Simulation summary

[r²SCAN] TaNb5C6 (C2/m): energy above hull = 10 meV/atom, cohesive energy = 7.80 eV/atom, states at Fermi level = 0.33 per eV per atom, unenhanced Sommerfeld coefficient = 9.2 mJ/(mol K²), density = 8.84 g/cm³, formation energy with spin-orbit coupling = -0.646 eV/atom
[r²SCAN] titanium molybdenum arsenide (TiMoAs₄) (Cm): energy above hull = 0.0 meV/atom, cohesive energy = 4.14 eV/atom, states at Fermi level = 0.06 per eV per atom, unenhanced Sommerfeld coefficient = 0.78 mJ/(mol K²), density = 7.11 g/cm³
[r²SCAN] FeSn (iron monostannide) (C2/m): energy above hull = 139 meV/atom, cohesive energy = 3.82 eV/atom, states at Fermi level = 0.48 per eV per atom, unenhanced Sommerfeld coefficient = 2.28 mJ/(mol K²), density = 8.12 g/cm³, formation energy with spin-orbit coupling = 0.141 eV/atom
[r²SCAN] scandium chromium germanide (ScCr₆Ge₆) (Amm2): energy above hull = 0.0 meV/atom, cohesive energy = 3.88 eV/atom, states at Fermi level = 0.28 per eV per atom, unenhanced Sommerfeld coefficient = 8.7 mJ/(mol K²), density = 6.66 g/cm³
[r²SCAN] terbium platinum germanide (TbPtGe₂) (Immm) (remark: 4f levels left out): energy above hull = 0.0 meV/atom, states at Fermi level = 0.27 per eV per atom, unenhanced Sommerfeld coefficient = 2.52 mJ/(mol K²), density = 10.73 g/cm³, formation energy with spin-orbit coupling = -0.936 eV/atom
[r²SCAN] Sc-Zr-Au-Ga compound ScZrAu₂Ga₂ (P-6m2): energy above hull = 22 meV/atom, cohesive energy = 4.44 eV/atom, states at Fermi level = 0.63 per eV per atom, unenhanced Sommerfeld coefficient = 8.94 mJ/(mol K²), density = 10.09 g/cm³, formation energy with spin-orbit coupling = -0.765 eV/atom
[r²SCAN] CuSb (Cmcm): energy above hull = 72 meV/atom, cohesive energy = 3.15 eV/atom, states at Fermi level = 0.32 per eV per atom, unenhanced Sommerfeld coefficient = 1.52 mJ/(mol K²), density = 7.33 g/cm³, formation energy with spin-orbit coupling = 0.074 eV/atom
[r²SCAN] BaZn2In2 (P4/nmm): energy above hull = 49 meV/atom, cohesive energy = 2.35 eV/atom, states at Fermi level = 0.41 per eV per atom, unenhanced Sommerfeld coefficient = 4.85 mJ/(mol K²), density = 6.48 g/cm³
[r²SCAN] V-W-Fe compound VWFe (P4/nmm): energy above hull = 54 meV/atom, cohesive energy = 5.83 eV/atom, states at Fermi level = 0.44 per eV per atom, unenhanced Sommerfeld coefficient = 3.09 mJ/(mol K²), density = 11.68 g/cm³, formation energy with spin-orbit coupling = -0.051 eV/atom
[r²SCAN] Mn3CoAsP3 (Pm): energy above hull = 76 meV/atom, cohesive energy = 3.90 eV/atom, states at Fermi level = 0.25 per eV per atom, unenhanced Sommerfeld coefficient = 4.72 mJ/(mol K²), density = 6.35 g/cm³
[r2SCAN+U] Cu3ZnCr4O12 (Im-3): energy above hull = 89 meV/atom, states at Fermi level = 0.50 per eV per atom, unenhanced Sommerfeld coefficient = 23.6 mJ/(mol K²), density = 5.83 g/cm³
[r2SCAN+rVV10] AcCCl (C2/m): energy above hull = 20 meV/atom, cohesive energy = 5.77 eV/atom, states at Fermi level = 0.36 per eV per atom, unenhanced Sommerfeld coefficient = 2.55 mJ/(mol K²), density = 6.12 g/cm³, formation energy with spin-orbit coupling = -1.474 eV/atom